Simulation summary

Mg2PbZnTe4 (space group Pm) was studied in DFT-r2SCAN, where its cell volume V (8 atoms) equals 272.6 Å³. Zr2TiVS8 (space group P-3m1) was studied in SevenNet-0+D3(BJ) (machine-learned potential), where its cell volume V (Z = 1) equals 232.7 Å³ and its volume per atom equals 19.39 Å³. Within PET-OMat-S (machine-learned potential), C14 ScMn2 (space group P63/mmc) is found to have a cell volume V (12 atoms) of 168.5 Å³. Within r²SCANh, CaCdO2 (space group I41/amd) is found to have a cell volume V of 212.2 Å³ and a number of atoms in the cell of 16. Within vdW-DF3-opt2, ScHfP2 (space group C2/m) is found to have a cell volume V (Z = 2) of 144.0 Å³. Rh3Ag2In (space group P4/mmm) was studied in DFT-r2SCAN, where its cell volume V equals 95.52 Å³ and its number of atoms in the cell equals 6. Within DFT-r2SCAN, IrPtAl4 (space group C2/m) is found to have a cell volume V of 171.8 Å³ and a number of formula units Z of 2. MgSc8(SH)6Se2S8 (space group C2) was studied in DFT-r2SCAN, where its cell volume V (62 atoms) equals 1258 Å³. Within SevenNet-0 (machine-learned potential), hcp scandium is found to have a cell volume V of 49.28 Å³, a number of atoms in the cell of 2 and a volume per atom of 24.64 Å³. ordered Hf2AlSi0.5Ge1.5 (space group Cm) was studied in SOGGA, where its cell volume V equals 339.9 Å³, its number of atoms in the cell equals 20 and its volume per atom equals 16.99 Å³. ordered Ta0.5Nb1.5CN (space group P3m1) was studied in DFT-HSE06, where its cell volume V equals 87.97 Å³ and its number of atoms in the cell equals 8. Within DFT-PBEsol, MgY2SiSe6 (space group R-3) is found to have a cell volume V (hexagonal axes) of 721.8 Å³ and a number of formula units Z of 3. Cs2KH6N3 (space group Cm) was studied in DFT-r2SCAN, where its cell volume V (Z = 2) equals 411.7 Å³. Mg3Au4Ga (space group P4/mmm) was studied in DFT-r2SCAN, where its cell volume V equals 138.0 Å³ and its number of formula units Z equals 1. LiRu6P4 (space group P-6m2) was studied in DFT-r2SCAN, where its cell volume V equals 147.7 Å³, its number of formula units Z equals 1 and its volume per atom equals 13.43 Å³. B4AsP3 (space group P-43m) was studied in DFT-r2SCAN, where its cell volume V equals 97.00 Å³ and its number of formula units Z equals 1.